Formula & Space group & Theory & Result \\
\hline
ScCoNiSn & F$\bar{4}$3m & GGA-PBEsol & unit-cell volume (16 atoms) 232.2 Å³ \\
Ti$_{2}$MoZn & Fm$\bar{3}$m & LDA & unit-cell volume 235.3 Å³; number of atoms in the cell 16 \\
Ta$_{6}$AlSi & Pm$\bar{3}$ & BEEF-vdW & unit-cell volume 138.0 Å³; number of atoms in the cell 8 \\
CuBe$_{2}$InSe$_{4}$ & I$\bar{4}$ & HSE & unit-cell volume 328.6 Å³; number of formula units Z 2 \\
Co$_{2}$As$_{2}$O$_{7}$ & P1 & r2SCAN+U & unit-cell volume 261.4 Å³; number of formula units Z 2 \\
RbFeS2 & C2/c & HSE & unit-cell volume 455.6 Å³; number of atoms in the cell 16; volume per atom 28.48 Å³ \\
Ba2LiAg3InGe3 & P-4m2 & GGA-PBEsol & unit-cell volume 230.4 Å³; number of formula units Z 1 \\
TaP & P$\bar{6}$m2 & MACE-MPA-0 (machine-learned potential) & unit-cell volume 30.89 Å³; number of atoms in the cell 2 \\
Ti$_{6}$RuTe$_{2}$ & P$\bar{6}$2m & PET-OMat-S (machine-learned potential) & unit-cell volume (9 atoms) 162.1 Å³; volume per atom 18.01 Å³ \\
GaBNSb & R3m & SevenNet-l3i5 (machine-learned potential) & unit-cell volume (hexagonal axes, 12 atoms) 181.3 Å³ \\
szomolnokite (FeSO$_{4}$·H$_{2}$O) & C2/c & optB88-vdW & unit-cell volume 365.4 Å³; number of formula units Z 4 \\
LuIr$_{3}$B$_{2}$ & P6/mmm & GGA-PBEsol & unit-cell volume (Z = 1) 78.13 Å³ \\
FeCo$_{2}$PtN & P4/mmm & GGA-PBEsol & unit-cell volume 53.39 Å³; number of formula units Z 1 \\
WTeO$_{6}$ & P6/mmm & GGA-PBEsol & unit-cell volume 354.5 Å³; number of atoms in the cell 24 \\
TlCd$_{2}$BO$_{3}$BrCl & R3 & Hartree-Fock & unit-cell volume (hexagonal axes) 769.7 Å³; number of atoms in the cell 27 \\
Zr3Ir2Si & Fd-3m & r²SCAN & unit-cell volume 1715 Å³; number of atoms in the cell 96 \\